DFT results

At the DFT (r2SCAN) level, rhombohedral HfMoNb₄Ti₂ (space group R3m) (remark: the magnetic order is undecided) shows a total magnetic moment of 0.00 μB per formula unit.